| Crystal | Space group | Case | Theory | Remark | Result |
|---|---|---|---|---|---|
| WZrSrO6 | P-31c, no. 163 | electrons as charge carriers | HSE06 with spin–orbit coupling | The electrons are so heavy that they may hop rather than move in bands, which the calculation assumes | S (300 K, doping 1e+18 cm⁻³) -688 uV/K; S (300 K, doping 1e+19 cm⁻³) -490 uV/K; S (300 K, doping 1e+20 cm⁻³) -299 uV/K; S (300 K, doping 1e+21 cm⁻³) -134 uV/K |
| AlGaInSb3 | Imm2, no. 44 | electrons as charge carriers | HSE06 with spin–orbit coupling | - | S (300 K, doping 1e+18 cm⁻³) -160 uV/K; S (300 K, doping 1e+19 cm⁻³) -110 uV/K; S (300 K, doping 1e+20 cm⁻³) -94 uV/K |
| SnHfO4 | I4_1md, no. 109 | mobile holes (h⁺) | HSE06 with spin–orbit coupling | - | S (300 K, doping 1e+18 cm⁻³) 564 uV/K; S (300 K, doping 1e+19 cm⁻³) 367 uV/K; S (300 K, doping 1e+20 cm⁻³) 180 uV/K; S (300 K, doping 1e+21 cm⁻³) 52 uV/K |
| lead(II) zirconate | P2_1/c, no. 14 | electrons as charge carriers | r²SCAN with spin–orbit coupling | - | S (300 K, doping 1e+18 cm⁻³) -624 uV/K; S (300 K, doping 1e+19 cm⁻³) -426 uV/K; S (300 K, doping 1e+20 cm⁻³) -236 uV/K; S (300 K, doping 1e+21 cm⁻³) -80 uV/K |